orthorhombic K2PuCl5 (Pnma, No. 62); r²SCAN+U; unit cell volume (Z = 4): 891.2 Å³
AlGeTe3 (P21/m); PBEsol; unit cell volume: 291.2 Å³; number of atoms in the cell: 10
Li3CrO8 (I-42m); r2SCAN; unit cell volume: 232.5 Å³; number of formula units Z: 2
monoclinic Ca2Mg(CO3)3 (C2, No. 5); r2SCAN; unit cell volume: 693.6 Å³; number of formula units Z: 4
orthorhombic VAl2 (Cmmm, No. 65); r2SCAN; unit cell volume (Z = 4): 172.5 Å³
orthorhombic Ga2Sn2S5 (Pna21, No. 33); r²SCAN+rVV10; unit cell volume: 843.1 Å³; number of formula units Z: 4
monoclinic K3NaN4I2 (Cm, No. 8); HSE06; unit cell volume: 583.4 Å³; number of formula units Z: 2; volume per atom: 29.17 Å³
orthorhombic RbCuZrS3 (Cmcm, No. 63); r²SCAN+D4; unit cell volume (Z = 4): 537.8 Å³
tetragonal Th2Te5 (P42/nmc, No. 137); r²SCAN+rVV10; unit cell volume (14 atoms): 430.1 Å³
orthorhombic ScBN2 (Amm2, No. 38); SevenNet-0 (machine-learned potential); unit cell volume: 309.0 Å³; number of atoms in the cell: 32; volume per atom: 9.657 Å³
rhombohedral Ge2SiN4 (R3m, No. 160); PBE; unit cell volume (hexagonal axes): 404.4 Å³; number of formula units Z: 6
orthorhombic MoPt (Pmma, No. 51); HSEsol; unit cell volume (Z = 2): 58.48 Å³
Na3TaSb2O9 (P-3m1); MACE-MPA-0+D3(BJ) (machine-learned potential); unit cell volume (Z = 1): 184.6 Å³; volume per atom: 12.30 Å³
Al2CS (I-42d); optB86b-vdW; unit cell volume: 245.6 Å³; number of atoms in the cell: 16
YPb2TaO6 (P4/mmm); WC; unit cell volume (Z = 1): 144.8 Å³; volume per atom: 14.48 Å³
orthorhombic Ta5VIrSb (Pmm2, No. 25); HSE06; unit cell volume (Z = 1): 136.9 Å³; volume per atom: 17.11 Å³
orthorhombic GaAs (Cmcm, No. 63); r2SCAN; unit cell volume (Z = 12): 471.3 Å³
MgLa2ZrO (P4/mmm); r2SCAN; unit cell volume: 121.1 Å³; number of formula units Z: 1; volume per atom: 24.21 Å³
cubic TiV6Os (Pm-3, No. 200); r2SCAN; unit cell volume: 110.6 Å³; number of atoms in the cell: 8; volume per atom: 13.83 Å³
γ-CuI (F-43m, No. 216); SOGGA; unit cell volume (8 atoms): 206.6 Å³
Hg2SSe (P3m1); PBEsol; unit cell volume (12 atoms): 326.9 Å³
orthorhombic In3P2Sb (C222, No. 21); PBEsol; unit cell volume (Z = 4): 677.8 Å³
monoclinic CdHg2Zn5S8 (Pm, No. 6); Stillinger-Weber (force field); unit cell volume: 346.9 Å³; number of atoms in the cell: 16; volume per atom: 21.68 Å³
InGa3N2As2 (P3m1); r2SCAN; unit cell volume: 142.0 Å³; number of formula units Z: 1
tetragonal ScZrTaO6 (P42nm, No. 102); HSE06; unit cell volume (18 atoms): 218.1 Å³
MnZn2 (P4/mmm); TM (remark: not the ground state); unit cell volume (Z = 1): 48.82 Å³
rhombohedral Rb2KCu3P2 (R-3m, No. 166); r2SCAN; unit cell volume (hexagonal axes): 605.0 Å³; number of atoms in the cell: 24; volume per atom: 25.21 Å³
trigonal NbW3S6Se2 (P3m1, No. 156); LDA; unit cell volume (Z = 1): 215.0 Å³; volume per atom: 17.92 Å³
tetragonal Au5Pd (P4/mmm, No. 123); HISS; unit cell volume: 102.4 Å³; number of atoms in the cell: 6; volume per atom: 17.07 Å³
monoclinic K2AgAuS2 (C2/m, No. 12); HSE06; unit cell volume: 337.2 Å³; number of formula units Z: 2
monoclinic MgZn2S3 (Cc, No. 9); r2SCAN; unit cell volume (Z = 4): 493.9 Å³
Sm2O3 (C2/m); optB88-vdW; unit cell volume: 453.3 Å³; number of atoms in the cell: 30; volume per atom: 15.11 Å³